Simulation summary

With r2SCAN, we obtain for Mg3ZnO4 (space group Cm) a refractive index for light polarized at θ = 34° from z and φ = 180° from x of 1.747, a refractive index for light polarized along the b axis of 1.758 and a refractive index for light polarized at θ = 56° from z and φ = 0° from x of 1.770. Calculations on tetragonal Au₂CaF₁₂ (space group P4̄m2) with r2SCAN yield a n_o of 1.599 and a refractive index for polarisation parallel to the c-axis of 1.594. Calculations on orthorhombic Er₃GaS₆ (space group Cmc2₁) with r2SCAN yield a refractive index for light polarized along the a axis of 2.460, a refractive index for light polarized along the b axis of 2.419 and a refractive index for polarisation parallel to the c-axis of 2.479. Calculations on hexagonal AgAl₂CuO₄ (space group P6̄m2) with r2SCAN yield a n_o of 2.372 and a refractive index for polarisation parallel to the c-axis of 2.156. With r2SCAN and r2SCAN+rVV10, we obtain for NbOBr3 (space group P-421m) a n_o of 2.158 and a refractive index for polarisation parallel to the c-axis of 2.139. Calculations on Sr(OH)2·H2O (space group Pmc21) with r2SCAN yield a refractive index for light polarized along the a axis of 1.638, a refractive index for light polarized along the b axis of 1.615 and a refractive index for polarisation parallel to the c-axis of 1.591. Calculations on SrLaPSe (space group R3m) with r2SCAN and r2SCAN+rVV10 yield a n_o of 2.769 and a refractive index for polarisation parallel to the c-axis of 2.596. With r2SCAN and r2SCAN+rVV10, we obtain for tetragonal AgAl₂AuTe₄ (space group I4̄2m) a n_o of 2.944 and a refractive index for polarisation parallel to the c-axis of 3.049. With r2SCAN and r2SCAN+rVV10, we obtain for monoclinic GeS₄Tl₄ (space group Cc) a refractive index for light polarized at θ = 30° from z and φ = 180° from x of 2.702, a refractive index for light polarized at θ = 60° from z and φ = 0° from x of 2.778 and a refractive index for light polarized along the b axis of 2.835. With r2SCAN, we obtain for Fe2SeS3 (space group Pm) a refractive index for light polarized along the b axis of 3.799, a refractive index for light polarized at θ = 14° from z and φ = 0° from x of 4.045 and a refractive index for light polarized at θ = 76° from z and φ = 180° from x of 4.239.